Simulation summary

Compound	Space group	System	Theory	Lowest optical phonon at the zone centre (negative if imaginary) [cm⁻¹]
Sn2ZrF8	C2/m, No. 12	+2.4% (001) biaxial strain	rVV10	60.39
Sc3In2AgSe8	R3m, No. 160	-	HSE06	46.14